First-principles data

At the r²SCAN shifted to the HSE06 gap level, MnHC2O3 (#14) shows an onset of direct absorption at 1 per μm of 2.89 eV, a computed onset above band gap of 0.03 eV, an onset of direct absorption at 10 per μm of 3.30 eV, a direct absorption at 589 nm of 0.00 per μm and an efficiency of an ideal solar cell 0.5 μm thick by direct absorption of 5.7 %.

At the r²SCAN shifted to the HSE06 gap level, K2MgSi4O10 (P-1) shows an onset of direct absorption at 1 per μm of 6.68 eV, a computed onset above band gap of 0.52 eV, an onset of direct absorption at 10 per μm of 8.36 eV, a direct absorption at 589 nm of 0.00 per μm and an efficiency of an ideal solar cell 0.5 μm thick by direct absorption of 0.0 %.

According to r²SCAN shifted to the HSE06 gap, RbBa(CO3)F (#187) has an onset of direct absorption at 1 per μm of 6.86 eV, a computed onset above band gap of 1.15 eV, an onset of direct absorption at 10 per μm of 8.38 eV, a direct absorption at 589 nm of 0.00 per μm and an efficiency of an ideal solar cell 0.5 μm thick by direct absorption of 0.0 %.

According to r²SCAN+U+rVV10 shifted to the HSE06 gap, Cs3RbMn2Br8 (#164) has an onset of direct absorption at 1 per μm of 4.86 eV, a computed onset above band gap of 0.07 eV, an onset of direct absorption at 10 per μm of 5.95 eV, a direct absorption at 589 nm of 0.00 per μm and an efficiency of an ideal solar cell 0.5 μm thick by direct absorption of 0.0 %.

At the r²SCAN+rVV10 shifted to the HSE06 gap level, C20H16N4O4 (#2) shows an onset of direct absorption at 1 per μm of 3.14 eV, a computed onset above band gap of 0.18 eV, an onset of direct absorption at 10 per μm of 3.71 eV, a direct absorption at 589 nm of 0.00 per μm and an efficiency of an ideal solar cell 0.5 μm thick by direct absorption of 2.4 %.

At the r²SCAN+rVV10 shifted to the HSE06 gap level, CsRbHCl (#160) shows an onset of direct absorption at 1 per μm of 4.59 eV, a computed onset above band gap of 0.29 eV, an onset of direct absorption at 10 per μm of 4.74 eV, a direct absorption at 589 nm of 0.00 per μm and an efficiency of an ideal solar cell 0.5 μm thick by direct absorption of 0.0 %.

At the r²SCAN+rVV10 shifted to the HSE06 gap level, C10H13BiCl2O2 (#2) shows an onset of direct absorption at 1 per μm of 4.53 eV, a computed onset above band gap of 0.16 eV, an onset of direct absorption at 10 per μm of 4.77 eV, a direct absorption at 589 nm of 0.00 per μm and an efficiency of an ideal solar cell 0.5 μm thick by direct absorption of 0.0 %.

According to r²SCAN shifted to the HSE06 gap, MgZn(TeO3)2 (#15) has an onset of direct absorption at 1 per μm of 4.06 eV, a computed onset above band gap of 0.02 eV, an onset of direct absorption at 10 per μm of 4.29 eV, a direct absorption at 589 nm of 0.00 per μm and an efficiency of an ideal solar cell 0.5 μm thick by direct absorption of 0.0 %.

At the r²SCAN+rVV10 shifted to the HSE06 gap level, LuAg3Cl6 (#148) shows an onset of direct absorption at 1 per μm of 4.79 eV, a computed onset above band gap of 0.44 eV, an onset of direct absorption at 10 per μm of 5.46 eV, a direct absorption at 589 nm of 0.00 per μm and an efficiency of an ideal solar cell 0.5 μm thick by direct absorption of 0.0 %.

At the r²SCAN shifted to the HSE06 gap level, Pb3Ga3SbSi2O14 (#150) shows an onset of direct absorption at 1 per μm of 4.90 eV, a computed onset above band gap of 0.69 eV, an onset of direct absorption at 10 per μm of 5.14 eV, a direct absorption at 589 nm of 0.00 per μm and an efficiency of an ideal solar cell 0.5 μm thick by direct absorption of 0.0 %.

At the r²SCAN shifted to the HSE06 gap level, post-perovskite CaPtO3 shows an onset of direct absorption at 1 per μm of 3.32 eV, a computed onset above band gap of 0.23 eV, an onset of direct absorption at 10 per μm of 3.98 eV, a direct absorption at 589 nm of 0.00 per μm and an efficiency of an ideal solar cell 0.5 μm thick by direct absorption of 2.0 %.

At the r²SCAN shifted to the HSE06 gap level, CsLi6TaO6 (#166) shows an onset of direct absorption at 1 per μm of 6.43 eV, a computed onset above band gap of 0.44 eV, an onset of direct absorption at 10 per μm of 6.56 eV, a direct absorption at 589 nm of 0.00 per μm and an efficiency of an ideal solar cell 0.5 μm thick by direct absorption of 0.0 %.